{"formula": "spinel Sn3N4", "xc": "r2SCAN+D4", "cell volume (56 atoms) [Å³]": 731.9}
{"formula": "tetragonal tin strontium titanium oxide (SnSrTi2O6)", "sg": "P4/mmm", "xc": "PBE", "cell volume (Z = 1) [Å³]": 122.5, "volume per atom [Å³]": 12.25}
{"formula": "alpha′-Ag3In", "sg": "Pm-3m", "xc": "PET-MAD-S 1.6 (machine-learned potential)", "cell volume [Å³]": 73.78, "number of formula units Z": 1}
{"formula": "monoclinic TaNb5C2N4", "sg": "Cm", "xc": "PET-OMat-S (machine-learned potential)", "cell volume [Å³]": 285.4, "number of formula units Z": 2}
{"formula": "Ba2NiWO6", "sg": "Fm-3m", "xc": "revTPSS", "cell volume [Å³]": 523.2, "number of formula units Z": 4}
{"formula": "cubic yttrium phosphide (YP)", "sg": "F-43m", "xc": "HSE06", "cell volume (8 atoms) [Å³]": 248.0}
{"formula": "TiSn3S4Se4", "sg": "P3m1", "xc": "PET-OMAD-S+D3(BJ) (machine-learned potential)", "cell volume (12 atoms) [Å³]": 259.0}
{"formula": "trigonal molybdenum ruthenium nickel silicide (Mo3RuNi2Si3)", "sg": "P3m1", "xc": "SevenNet-l3i5 (machine-learned potential)", "cell volume (Z = 1) [Å³]": 134.9}
{"formula": "NaSr2Ca2B3N6", "sg": "Fmmm", "xc": "AM05", "cell volume (56 atoms) [Å³]": 794.8}
{"formula": "orthorhombic calcium lead telluride (CaPbTe2)", "sg": "Cmmm", "xc": "r2SCANh+SOC", "cell volume (8 atoms) [Å³]": 269.1}
{"formula": "orthorhombic tantalum ruthenium oxide (TaRu3O8)", "sg": "Cmmm", "xc": "PBEsol", "cell volume (24 atoms) [Å³]": 258.4}
{"formula": "monoclinic scandium indium yttrium nitride (ScInY2N4)", "sg": "Cm", "xc": "LDA", "cell volume [Å³]": 206.2, "number of atoms in the cell": 16}
{"formula": "tetragonal V-Nb-Ga compound V2NbGa2", "sg": "P4/mbm", "xc": "HSE12s", "cell volume [Å³]": 147.5, "number of atoms in the cell": 10}
{"formula": "orthorhombic CsC6(N3)", "sg": "Cmcm", "xc": "r2SCAN+rVV10", "cell volume (Z = 4) [Å³]": 572.0}
{"formula": "cubic potassium hafnium tantalum oxide (K2HfTaO6)", "sg": "Fm-3m", "xc": "SevenNet-l3i5 (machine-learned potential)", "cell volume [Å³]": 551.7, "number of formula units Z": 4}
{"formula": "monoclinic In5P4Sb", "sg": "Cm", "xc": "PBEsol", "cell volume (20 atoms) [Å³]": 540.2}